{"formula": "BaCaMgSbP", "sg": "Cmc2_1", "xc": "r2SCAN", "refractive index for light polarized along the a axis": 2.858, "refractive index n_b (E ∥ b)": 2.867, "n (E ∥ c)": 2.890}
{"formula": "In2MnZnF6", "sg": "Fm-3m", "case": "Cd substituting for Zn, 1 in 4", "xc": "HISS", "remark": "doubtful: the cells may differ in a second way, such as a distortion that only some of them made, so their differences needn't come from the stated change", "calculated maximum gap around the Fermi energy [eV]": 3.738, "calculated highest occupied to lowest unoccupied eigenvalue gap [eV]": 3.738}
{"formula": "lithium hexafluoroplatinate(IV)", "sg": "Fm-3m", "xc": "LDA", "ΔE_f [eV/atom]": -2.06}
{"formula": "Pd2CuZn3", "sg": "P-3m1", "xc": "r2SCAN", "bare Drude plasma energy [eV]": 7.24, "minimum principal-axis bare plasma energy ħω_p,min [eV]": 6.69, "lowest plasmon frequency [eV]": 12.85, "plasmonic figure of merit −ε′/ε″ at 633 nm": 3.5, "percentage of solar radiation absorbed by an opaque slab [%]": 20, "visible transmittance T_vis at a film thickness of 10 nm [%]": 56}
{"formula": "Fr2AgAlCl6", "sg": "Fm-3m", "xc": "r²SCAN+rVV10", "mean Fr Bader volume [Å^3]": 37.6, "mean Ag Bader volume [Å^3]": 19.3, "mean Al Bader volume [Å^3]": 4.4, "mean Cl Bader volume [Å^3]": 28.0}
{"formula": "RbFeTe2", "sg": "I-4m2", "xc": "r2SCAN", "net spin moment [μ_B/atom]": 0.00}
{"formula": "La3AsTe2", "sg": "Immm", "xc": "r²SCAN+rVV10", "EFG tensor eigenvalue V_zz for As [×10²¹ V/m²]": 4.66, "(V_xx − V_yy)/V_zz at the As site": 0.23, "size of the As NMR quadrupolar coupling C_Q [MHz]": 35.1, "highest NQR transition frequency for As [MHz]": 17.7, "EFG tensor eigenvalue V_zz for Te [×10²¹ V/m²]": -2.99, "(V_xx − V_yy)/V_zz at the Te site": 0.54}
{"formula": "P42/mnm CoGa3(100) on Im-3m Fe(100)", "xc": "r²SCAN+rVV10", "ideal work of separation (W_sep) [J m-2]": 3.79, "minimum distance across the interface d_min [Å]": 2.43}